{"compound": "Cu2HgGeSeS3", "space_group": "Cm", "system": "gap: own, wavelength: 589, thickness: 500", "method": "r2SCAN with independent particles and r2SCANh's gap", "spread in the absorption edge across light polarizations [eV]": 0.04, "linear absorption coefficient at a wavelength of 589 nm [per μm]": 11.76, "theoretical maximum solar cell efficiency for a film 500 nm thick [%]": 27.0, "electronic contribution to the relative permittivity at the independent-particle level": 9.33}